Simulation summary

Calculations on NbOBr2 (No. 5) with r2SCAN+rVV10 yield a unit cell volume of 365.3 Å³, a number of atoms in the cell of 16 and a volume per atom of 22.83 Å³.

With r2SCAN+rVV10, we obtain for Ba2GeSi3O10 (No. 4) a unit-cell volume of 484.8 Å³ and a number of formula units Z of 2.

Calculations on Ti5Te4 (No. 87) with DFT (r2SCAN) yield a volume of the unit cell of 390.6 Å³ and a number of atoms in the cell of 18.

Calculations on Al2InP3 (No. 182) with hybrid DFT (HSE06) yield a cell volume V (Z = 2) of 212.2 Å³ and a volume per atom of 17.68 Å³.

With hybrid DFT (HSE06), we obtain for ZrPt2 (No. 71) a unit cell volume (Z = 2) of 104.0 Å³ and a volume per atom of 17.34 Å³.

With rev-vdW-DF2, we obtain for TeAsCl (No. 156) a cell volume of 80.31 Å³ and a number of atoms in the cell of 3.

With hybrid DFT (HSE06), we obtain for RhCu7 (No. 225) a volume of the conventional unit cell (32 atoms) of 391.4 Å³.

Calculations on Fr2Li3I2Br3 (No. 12) with hybrid DFT (HSE06) yield a cell volume of 722.0 Å³ and a number of formula units Z of 2.

Calculations on In2Au2Sn (P-3m1) with mBEEF yield a unit cell volume (Z = 1) of 116.6 Å³.

With DFT (r2SCAN), we obtain for KY2Ti2O5S2 (No. 123) a unit cell volume of 204.1 Å³ and a number of atoms in the cell of 12.

Calculations on ScFe4P2 (No. 136) with DFT (r2SCAN) yield a cell volume of 182.6 Å³ and a number of atoms in the cell of 14.

Calculations on K2AuSb (No. 63) with hybrid DFT (HSE06) yield a volume of the conventional unit cell of 554.1 Å³, a number of atoms in the cell of 16 and a volume per atom of 34.63 Å³.

With DFT (PBEsol), we obtain for ordered CdSe0.25S0.25Te0.5 (No. 6) a unit cell volume (8 atoms) of 242.4 Å³.

Calculations on HgBe7Te8 (Pm) with r2SCAN+rVV10 yield a conventional cell volume (Z = 1) of 381.9 Å³ and a volume per atom of 23.87 Å³.

With DFT (r2SCAN), we obtain for LiLuAl4C4 (No. 164) a volume of the conventional unit cell (10 atoms) of 118.6 Å³.

With DFT (r2SCAN), we obtain for ThCl2F2 (No. 12) a unit cell volume of 416.6 Å³ and a number of atoms in the cell of 20.

With HSEsol, we obtain for MgAg7BeIn23As16Se16 (P1) a cell volume V of 1734 Å³ and a number of formula units Z of 1.

Calculations on HfV3Al2C2 (P3m1) with DFT (PBEsol) yield a unit-cell volume (8 atoms) of 103.1 Å³ and a volume per atom of 12.89 Å³.

Calculations on Cs2NaIrF6 (Fm-3m) with DFT (r2SCAN) yield a volume of the conventional unit cell of 669.0 Å³ and a number of formula units Z of 4.

With r2SCAN+U, we obtain for TlCrCl3 (Cc) a conventional cell volume of 1027 Å³, a number of formula units Z of 8 and a volume per atom of 25.67 Å³.

Calculations on Ti4MoC2N3 (No. 160) with DFT (LDA) yield a unit cell volume (hexagonal axes, 30 atoms) of 284.3 Å³.

With DFT (r2SCAN), we obtain for TiGe5 (I4/mcm) a unit cell volume of 446.2 Å³ and a number of atoms in the cell of 24.

Calculations on ilmenite CdSnO3 with PET-OMAD-S (machine-learned potential) yield a volume of the conventional unit cell (hexagonal axes, Z = 6) of 390.3 Å³.

With DFT (r2SCAN), we obtain for Cu12As4S13 tennantite a unit cell volume (Z = 2) of 1045 Å³ and a volume per atom of 18.02 Å³.